First-principles data

compound & space group & system & method & remark & result \\
\hline
K2NaInP2 & Ibam & temperature: 300 & Boltzmann equation in PET-MAD, on a structure that the potential relaxed and DFT didn't & - & mean lattice thermal conductivity at 300 K by the Boltzmann equation in a learned potential 1.93 W/(m K); lattice thermal conductivity in its best direction at 300 K by the Boltzmann equation in a learned potential 2.41 W/(m K); lattice thermal conductivity in its worst direction at 300 K by the Boltzmann equation in a learned potential 1.41 W/(m K); ratio of the best direction's lattice thermal conductivity to the worst's at 300 K by the Boltzmann equation in a learned potential 1.72; mean lattice thermal conductivity with one isotope of each element at 300 K by the Boltzmann equation in a learned potential 1.94 W/(m K); mean width of the phonons, as a share of their frequency, at 300 K by the Boltzmann equation in a learned potential 2.2 % \\
BaHgTe2 & C2/m, No. 12 & - & HSE & - & calculated band gap 1.9 eV \\
SrRh2Ge2 & I4/mmm & - & WC & - & density of states within about 0.2 eV of the Fermi level 0.303 states/eV per atom \\
Ti(SeO3)(SeO4) & P3, No. 143 & - & r²SCAN, of the electrons alone, at long wavelengths & - & birefringence 0.225; refractive index 1.964 \\
Ti2O3F & P4/mmm, No. 123 & - & GGA-PBEsol & - & calculated band gap 0.0 eV \\
Ba2ScTaS6 & P2_1/c, No. 14 & - & GGA-PBE & - & formation energy -1.7 eV per atom \\
CaNiTc2O6 & R3, No. 146 & - & r²SCAN+U & - & formation energy -2.0 eV per atom \\
MnTcO3 & R-3, No. 148 & u: 4.2, double counting: following, kelvin: 600 & PBEsol+DMFT at 600 K with U = 4.2 eV, paramagnetic & - & paramagnet's gap by DMFT 1.4 eV; paramagnet's largest lasting local moment along one axis by DMFT 4.7 μB; largest instantaneous local moment along one axis by DMFT 4.77 μB \\
Dy4Rh3Pd2Bi4 & P-43m, No. 215 & - & r²SCAN & 4f moments left out & magnetic moment 0.0 μB per atom \\
NaHF2 & R-3m, No. 166 & - & GGA-PBEsol & - & shear modulus (Hill average) 10.72 GPa; Young's modulus (Hill average) 29.06 GPa; elastic constant C11 43.82 GPa; elastic constant C12 18.04 GPa; elastic constant C13 27.36 GPa \\
NbTaMo2 & Fm-3m, No. 225 & - & PET-MAD-S 1.6 (machine-learned potential) & - & lowest optical phonon at the zone centre (negative if imaginary) 161.9 cm⁻¹ \\
Na3NbO4 & I-42m & - & r²SCAN & - & formation energy -2.4 eV per atom \\